Simulation summary

RhPd$_4$Zn$_5$ in P4/mmm, No. 123 by r2SCAN meta-GGA -> electron–phonon coupling constant λ 0.20, relative contribution of the three lowest phonon branches to λ 36 %, SC transition temperature (Tc) 0.00 K, superconducting Tc from anisotropic theory 0.00 K, renormalized Sommerfeld coefficient γ$_0$(1 + λ$_{ep}$) 7.2 mJ/(K² mol of formula units), spin-summed density of states at the Fermi energy 0.25 per eV per atom
Dy$_4$NiGa$_{12}$ in Im-3m, No. 229 by r2SCAN meta-GGA -> electron–phonon coupling constant λ 0.25, relative contribution of the three lowest phonon branches to λ 15 %, critical temperature for superconductivity with the 4f electrons treated as nonmagnetic 0.00 K, T$_c$ (anisotropic gap, no 4f moments) 0.00 K, renormalized Sommerfeld coefficient γ$_0$(1 + λ$_{ep}$) 9.3 mJ/(K² mol of formula units), spin-summed density of states at the Fermi energy 0.18 per eV per atom